Computed values

| crystal | symmetry | case | functional | remark | result |
|---|---|---|---|---|---|
| monoclinic Hf<sub>2</sub>CsBr<sub>9</sub> | P2/c | substitutional Te on the Br site (Te<sub>Br</sub>) (site 2 of 5), 1/36 substitution | r2SCAN+D3(BJ) | - | total spin moment m<sub>s</sub> of the cell 1 Bohr magnetons; maximum local spin moment 0.545 Bohr magnetons |
| rhombohedral PbMgF<sub>6</sub> | R-3 | substitutional In on the Pb site (In<sub>Pb</sub>), 1/4 substitution | DD-RSH-CAM | - | total spin moment m<sub>s</sub> of the cell 1 Bohr magnetons |
| BeTi | Pm-3m | neutral Ti-on-Be antisite, 64-atom cell | LDA | doubtful: the moment doesn't fit the electron count, so bands are partly filled on this k-mesh | total spin moment m<sub>s</sub> of the cell 1.075 Bohr magnetons; maximum local spin moment 0.451 Bohr magnetons |
| orthorhombic NiSeO<sub>3</sub> (nickel(II) selenite) | Pnma | neutral Ni monovacancy (V<sub>Ni</sub>), 40 atoms/cell | optPBE-vdW | not the ground state | total spin moment m<sub>s</sub> of the cell 12 Bohr magnetons; maximum local spin moment 1.583 Bohr magnetons |
| rhombohedral CdUO<sub>4</sub> | - | substitutional Tl on the Cd site (Tl<sub>Cd</sub>), 1/4 substitution | mBEEF | - | total spin moment m<sub>s</sub> of the cell 0.998 Bohr magnetons; maximum local spin moment 0.396 Bohr magnetons |
| tetragonal Hf<sub>2</sub>N<sub>2</sub>O | I4/mmm | substitutional As on the O site (As<sub>O</sub>), 1/5 substitution | WC | - | total spin moment m<sub>s</sub> of the cell 1 Bohr magnetons; maximum local spin moment 0.655 Bohr magnetons |
| MnFe9CoPt | P4mm | Al substituting for Fe (site 2 of 6), 1 in 18 | PBEsol | doubtful | total spin moment m<sub>s</sub> of the cell 45.9 Bohr magnetons |
| Y2ScIn3Se6 | C2/m | Gd substituting for Y, 1 in 6 | BEEF-vdW | - | total spin moment m<sub>s</sub> of the cell 7 Bohr magnetons; maximum local spin moment 6.706 Bohr magnetons |
| monoclinic InTlNa<sub>2</sub>S<sub>4</sub> | P2/m | substitutional Hg on the Tl site (Hg<sub>Tl</sub>), 1/4 substitution | LDA | doubtful: the moment doesn't fit the electron count, so bands are partly filled on this k-mesh | total spin moment m<sub>s</sub> of the cell 0.528 Bohr magnetons; maximum local spin moment 0.051 Bohr magnetons |
| trigonal Al<sub>3</sub>GaPAs<sub>3</sub> | P3m1 | neutral Ga monovacancy (V<sub>Ga</sub>), 32 atoms/cell | PBEsol | doubtful | total spin moment m<sub>s</sub> of the cell 1.072 Bohr magnetons |
| rhombohedral Al<sub>3</sub>Co<sub>3</sub>Si | R-3m | substitutional Bi on the Si site (Bi<sub>Si</sub>), 1/4 substitution | r²SCAN | doubtful | total spin moment m<sub>s</sub> of the cell 5.888 Bohr magnetons |
| monoclinic Al<sub>2</sub>Ag<sub>2</sub>S<sub>3</sub>Se | C2 | substitutional Sb on the S site (Sb<sub>S</sub>) (site 1 of 2), 1/12 substitution | r2SCAN+rVV10 | - | total spin moment m<sub>s</sub> of the cell 1 Bohr magnetons; maximum local spin moment 0.257 Bohr magnetons |
| tetragonal NiPt<sub>6</sub>W | P4/mmm | neutral Pt monovacancy (V<sub>Pt</sub>) (next to 8 Pt and 4 W), 32 atoms/cell | HISS | doubtful | total spin moment m<sub>s</sub> of the cell 5.964 Bohr magnetons |
| rock-salt burnt lime | - | substitutional Ag on the Ca site (Ag<sub>Ca</sub>), 1/27 substitution | PBEsol | - | total spin moment m<sub>s</sub> of the cell 1 Bohr magnetons; maximum local spin moment 0.325 Bohr magnetons |
| orthorhombic Mg<sub>8</sub>PSe<sub>7</sub> | Imma | intermediate defect pair | PBEsol | - | total spin moment m<sub>s</sub> of the cell 2 Bohr magnetons; maximum local spin moment 0.439 Bohr magnetons; E(pair) − E(isolated defects) -0.043 eV |
| rhombohedral In<sub>2</sub>Zn<sub>2</sub>O<sub>5</sub> | R3m | substitutional N on the O site (N<sub>O</sub>) (site 5 of 5), 1/20 substitution | AM05 | - | total spin moment m<sub>s</sub> of the cell 1 Bohr magnetons; maximum local spin moment 0.552 Bohr magnetons |
| orthorhombic perovskite lanthanum gallium oxide | - | substitutional Se on the Ga site (Se<sub>Ga</sub>), 1/8 substitution | LDA | - | total spin moment m<sub>s</sub> of the cell 1 Bohr magnetons; maximum local spin moment 0.603 Bohr magnetons |
| rhombohedral CuScOS | R-3m | substitutional Cl on the O site (Cl<sub>O</sub>), 1/8 substitution | r²SCAN | - | total spin moment m<sub>s</sub> of the cell 1 Bohr magnetons; maximum local spin moment 0.134 Bohr magnetons |
| orthorhombic Sn<sub>2</sub>Sr<sub>3</sub>O<sub>7</sub> | Cmcm | substitutional As on the O site (As<sub>O</sub>) (site 1 of 4), 1/28 substitution | AM05 | - | total spin moment m<sub>s</sub> of the cell 1.002 Bohr magnetons; maximum local spin moment 0.345 Bohr magnetons |
| rhombohedral BaCoO<sub>3</sub> (barium cobaltate) | R-3m | substitutional Mn on the Co site (Mn<sub>Co</sub>) (site 1 of 2), 1/6 substitution | HSE03 | - | total spin moment m<sub>s</sub> of the cell 8 Bohr magnetons; maximum local spin moment 2.695 Bohr magnetons |
| Cs2NaTlF6 | Fm-3m | O substituting for F, 16.7% O | PBEsol+D3(BJ) | - | total spin moment m<sub>s</sub> of the cell 1 Bohr magnetons; maximum local spin moment 0.867 Bohr magnetons |
| hexagonal LiF<sub>2</sub>H | P6<sub>3</sub>/mmc | neutral native H interstitial (H<sub>i</sub>), 32 atoms/cell | Hartree-Fock | - | total spin moment m<sub>s</sub> of the cell 1 Bohr magnetons; maximum local spin moment 0.435 Bohr magnetons |
| cubic SnIrMnTi | F-43m | neutral Ir-on-Sn antisite (Ir<sub>Sn</sub>), 32 atoms/cell | PBEsol | - | total spin moment m<sub>s</sub> of the cell 1 Bohr magnetons; maximum local spin moment 0.320 Bohr magnetons |
| CuAsO4 | C2/c | N substituting for O (site 2 of 2), 6.25% N | LDA+U | - | total spin moment m<sub>s</sub> of the cell 1 Bohr magnetons; maximum local spin moment 0.841 Bohr magnetons |